Calculated properties

formula & symmetry & case & method & Sb Mössbauer isomer shift with respect to InSb [mm/s] & Sb Mössbauer quadrupole coupling constant e²qQ [mm/s] & electric field gradient (EFG) V$_{zz}$ at antimony nuclei [×10²¹ V/m²] & (V$_{xx}$ − V$_{yy}$)/V$_{zz}$ at the Sb site \\
\hline
Y$_{2}$Rh$_{4}$Ge$_{3}$Sb & P$\bar{4}$m2 & Sb-121 Mossbauer data & r2SCAN & 2.20 & 6.13 & -14.0 & 0.00 \\